DFT results

According to r²SCAN+rVV10, rhombohedral CrI$_3$(0001) covered by orthorhombic CaH$_2$(001) has a work of separation per unit area of 0.32 J m-2, a d$_{min}$ (film–substrate) of 3.19 Å and an interface dipole Δ of -0.16 eV. According to r²SCAN+rVV10, cubic PbTe(100) covered by cubic Xe(100) has a work of separation per unit area of 0.162 J m-2, a d$_{min}$ (film–substrate) of 4.00 Å and an interface dipole Δ of -0.214 eV. At the r²SCAN+rVV10 level, P21/c Ca3WO6(001) on I41/amd GdVO4(110) shows a work of separation per unit area of 1.12 J m-2, a d$_{min}$ (film–substrate) of 2.12 Å and an interface dipole Δ of -1.57 eV. At the r²SCAN+rVV10 level, C2/m Nb2Se(100) on F-43m CuI(110) (remark: this method failed a lab check: work of separation) shows a work of separation per unit area of 0.84 J m-2. At the r²SCAN+rVV10 level, the MgSiN$_2$(100)/Mg(0001) interface (remark: this method failed its lab check) shows an interface separation energy of 1.37 J m-2, a min(W$_{sep}$, 2γ_metal) of 1.33 J m-2 and an equilibrium wetting angle θ$_{eq}$ of 0 deg. At the r²SCAN+rVV10 level, Pm-3m TmIn3(100) on I4/mmm In(001), fit 2 shows a work of separation per unit area of 1.78 J m-2, a d$_{min}$ (film–substrate) of 3.29 Å and a ΔΦ (TmIn$_3$ relative to In) of -0.420 eV. According to r²SCAN+rVV10, Fm-3m ErAs(100) on Fm-3m ScN(100) (remark: this method failed a lab check: work of separation) has a work of separation per unit area of 0.749 J m-2. According to r²SCAN+rVV10, TiSi$_2$(021) (Cmcm) covered by cubic Cu$_3$Au(110) has a work of separation per unit area of 3.08 J m-2, a d$_{min}$ (film–substrate) of 2.27 Å and a ΔΦ (Cu$_3$Au relative to TiSi$_2$) of -0.41 eV.